SbSiSe3 [R-3, no. 148], T/K = 300 by r2SCAN+rVV10 -> frequency below which phonons contribute 50% of κL in 100 nm grains 35 cm⁻¹, frequency below which phonons contribute 90% of κL in 100 nm grains 91 cm⁻¹
CuCaF4 [I4/mcm, no. 140], T/K = 600 by r2SCAN -> frequency below which phonons contribute 50% of κL in 100 nm grains 73 cm⁻¹, frequency below which phonons contribute 90% of κL in 100 nm grains 251 cm⁻¹
LiSr2BeB3O8 [P21/c, no. 14], T/K = 300 by r2SCAN -> frequency below which phonons contribute 50% of κL in 100 nm grains 46 cm⁻¹, frequency below which phonons contribute 90% of κL in 100 nm grains 259 cm⁻¹
GaLiGeO4 [R-3, no. 148], T/K = 600 by r2SCAN -> frequency below which phonons contribute 50% of κL in 100 nm grains 55 cm⁻¹, frequency below which phonons contribute 90% of κL in 100 nm grains 170 cm⁻¹
Ga2SeS2 [I41md, no. 109], T/K = 600 by r2SCAN+rVV10 -> frequency below which phonons contribute 50% of κL in 100 nm grains 40 cm⁻¹, frequency below which phonons contribute 90% of κL in 100 nm grains 189 cm⁻¹
Ca2BaO3 [P-3m1, no. 164], T/K = 300 by r2SCAN -> frequency below which phonons contribute 50% of κL in 100 nm grains 103 cm⁻¹, frequency below which phonons contribute 90% of κL in 100 nm grains 294 cm⁻¹
Zn2CdMg2Te5 [I-4m2, no. 119], T/K = 300 by r2SCAN+rVV10 -> frequency below which phonons contribute 50% of κL in 100 nm grains 47 cm⁻¹, frequency below which phonons contribute 90% of κL in 100 nm grains 91 cm⁻¹
SrCo2As2O8 [P-1, no. 2], T/K = 300 by r2SCAN+U -> frequency below which phonons contribute 50% of κL in 100 nm grains 52 cm⁻¹, frequency below which phonons contribute 90% of κL in 100 nm grains 196 cm⁻¹
SnBa2S3F2 [Pnma, no. 62], T/K = 600 by r2SCAN -> frequency below which phonons contribute 50% of κL in 100 nm grains 41 cm⁻¹, frequency below which phonons contribute 90% of κL in 100 nm grains 104 cm⁻¹
ordered Hg0.5Cd0.5Te [I-42d, no. 122], T/K = 300 by r2SCAN+rVV10 -> frequency below which phonons contribute 50% of κL in 100 nm grains 31 cm⁻¹, frequency below which phonons contribute 90% of κL in 100 nm grains 81 cm⁻¹
SnBa2S4 [P21/c, no. 14], T/K = 300 by r2SCAN+rVV10 -> frequency below which phonons contribute 50% of κL in 100 nm grains 30 cm⁻¹, frequency below which phonons contribute 90% of κL in 100 nm grains 120 cm⁻¹
sarcopside Fe3(PO4)2 [P21/c], at 300 K by r2SCAN+U -> frequency below which phonons contribute 50% of κL in 100 nm grains 76 cm⁻¹, frequency below which phonons contribute 90% of κL in 100 nm grains 189 cm⁻¹
La3AgSnSe7 [P63], at 300 K by r2SCAN+rVV10 -> frequency below which phonons contribute 50% of κL in 100 nm grains 38 cm⁻¹, frequency below which phonons contribute 90% of κL in 100 nm grains 89 cm⁻¹
AlZn2CuTe4 [I-42m, no. 121], T/K = 300 by r2SCAN+rVV10 -> frequency below which phonons contribute 50% of κL in 100 nm grains 48 cm⁻¹, frequency below which phonons contribute 90% of κL in 100 nm grains 97 cm⁻¹
PdAs2O6 [P-31m, no. 162], T/K = 600 by r2SCAN -> frequency below which phonons contribute 50% of κL in 100 nm grains 107 cm⁻¹, frequency below which phonons contribute 90% of κL in 100 nm grains 362 cm⁻¹
In2Ba3P4 [C2/c, no. 15], T/K = 600 by r2SCAN+rVV10 -> frequency below which phonons contribute 50% of κL in 100 nm grains 34 cm⁻¹, frequency below which phonons contribute 90% of κL in 100 nm grains 103 cm⁻¹